Computed values

BiSn₃In₂Au₄Sb₂ (space group I4̄2m, No. 121); MACE-MPA-0 (machine-learned potential); minimum optical phonon frequency ω_min at the Γ point (imaginary modes negative): 33.12 cm^-1
Zn₄CaTe₅ (space group I4̄m2, No. 119); PET-OMAD-S (machine-learned potential); minimum optical phonon frequency ω_min at the Γ point (imaginary modes negative): 12.55 cm^-1
MgNa₂SiSe₄ (space group I4̄2m, No. 121); r2SCAN; minimum optical phonon frequency ω_min at the Γ point (imaginary modes negative): 65.71 cm^-1
PtTi₅ (space group Cmmm, No. 65); PBEsol; minimum optical phonon frequency ω_min at the Γ point (imaginary modes negative): 91.67 cm^-1
CdRb₂F₂Cl₂ (space group I4/mmm, No. 139), pressurized to 1.5 GPa; HSE06; minimum optical phonon frequency ω_min at the Γ point (imaginary modes negative): 54.81 cm^-1
ordered SnSe₀.₅Te₀.₅ (space group R3̄m, No. 166); PET-OMAD-S (machine-learned potential); minimum optical phonon frequency ω_min at the Γ point (imaginary modes negative): 22.29 cm^-1
TlMgSbCl₆ (space group P312, No. 149); HSE06; minimum optical phonon frequency ω_min at the Γ point (imaginary modes negative): 19.93 cm^-1
SiC (space group Cmmm, No. 65), pressurized to 6 GPa; LDA; minimum optical phonon frequency ω_min at the Γ point (imaginary modes negative): 222.2 cm^-1
Al₃CoTi₂ (space group P4/mmm, No. 123); r2SCAN; minimum optical phonon frequency ω_min at the Γ point (imaginary modes negative): 149.8 cm^-1
Ir₂MoTi₃ (space group Cmmm, No. 65), +0.5% biaxial strain parallel to (001); MACE-MPA-0 (machine-learned potential); minimum optical phonon frequency ω_min at the Γ point (imaginary modes negative): 84.06 cm^-1
HgCdSeTe (space group R3m, No. 160), +3% biaxial strain parallel to (0001), zero out-of-plane strain; Stillinger-Weber (force field); minimum optical phonon frequency ω_min at the Γ point (imaginary modes negative): 32.76 cm^-1
alpha-O (space group C2/m, No. 12), pressurized to 3 GPa; rVV10; minimum optical phonon frequency ω_min at the Γ point (imaginary modes negative): 176.7 cm^-1